First-principles data

orthorhombic N1 Pd1 Ta3 in Cmcm
functional: r²SCAN
EFG V$_{zz}$ (N): 0.54 ×10²¹ V/m²
asymmetry parameter η of the N EFG tensor: 0.56
absolute value of the nuclear quadrupole coupling constant of nitrogen: 0.268 MHz
position of the highest-frequency peak in the nitrogen NQR spectrum: 0.238 MHz

tetragonal Ca1 In8 Rh4 in I4/mmm
functional: r²SCAN
EFG V$_{zz}$ (Ca): 1.90 ×10²¹ V/m²
asymmetry parameter η of the Ca EFG tensor: 0.00
absolute value of the nuclear quadrupole coupling constant of calcium: 1.87 MHz
position of the highest-frequency peak in the calcium NQR spectrum: 0.401 MHz
EFG V$_{zz}$ (Rh): -2.32 ×10²¹ V/m²
asymmetry parameter η of the Rh EFG tensor: 0.12

orthorhombic Cu1 Ir1 Ni1 in Cmcm
functional: r²SCAN
EFG V$_{zz}$ (Ni): -2.14 ×10²¹ V/m²
asymmetry parameter η of the Ni EFG tensor: 0.52
absolute value of the nuclear quadrupole coupling constant of nickel: 8.39 MHz
position of the highest-frequency peak in the nickel NQR spectrum: 4.38 MHz
EFG V$_{zz}$ (Cu): 1.06 ×10²¹ V/m²

monoclinic Fe1 Ir1 Pt2 Rh4 in P2/m
functional: r²SCAN
EFG V$_{zz}$ (Fe): -1.72 ×10²¹ V/m²

cubic Ag1 Ba2 O6 Te1 in Fm$\bar{3}$m
functional: r²SCAN
EFG V$_{zz}$ (Ag): 0.00 ×10²¹ V/m²
EFG V$_{zz}$ (Ba): 0.00 ×10²¹ V/m²
EFG V$_{zz}$ (Te): 0.00 ×10²¹ V/m²
EFG V$_{zz}$ (O): 15.1 ×10²¹ V/m²
asymmetry parameter η of the O EFG tensor: 0.00
absolute value of the nuclear quadrupole coupling constant of oxygen: 9.32 MHz

triclinic HgC$_{12}$N$_6$H$_8$Cl$_2$ in P$\bar{1}$
functional: r2SCAN+rVV10
EFG V$_{zz}$ (Cl): 18.1 ×10²¹ V/m²
asymmetry parameter η of the Cl EFG tensor: 0.09
absolute value of the nuclear quadrupole coupling constant of chlorine: 35.7 MHz
position of the highest-frequency peak in the chlorine NQR spectrum: 17.9 MHz

orthorhombic Be1 Mn1 Na1 Se3 in Cmcm
functional: r²SCAN
EFG V$_{zz}$ (Na): 0.37 ×10²¹ V/m²
asymmetry parameter η of the Na EFG tensor: 0.35
absolute value of the nuclear quadrupole coupling constant of sodium: 0.930 MHz
position of the highest-frequency peak in the sodium NQR spectrum: 0.475 MHz
EFG V$_{zz}$ (Be): 0.08 ×10²¹ V/m²
asymmetry parameter η of the Be EFG tensor: 0.70

KRaAs in Pnma
functional: r2SCAN+rVV10
EFG V$_{zz}$ (K): -0.72 ×10²¹ V/m²
asymmetry parameter η of the K EFG tensor: 0.70
absolute value of the nuclear quadrupole coupling constant of potassium: 1.05 MHz
position of the highest-frequency peak in the potassium NQR spectrum: 0.564 MHz
EFG V$_{zz}$ (Ra): 6.63 ×10²¹ V/m²
asymmetry parameter η of the Ra EFG tensor: 0.39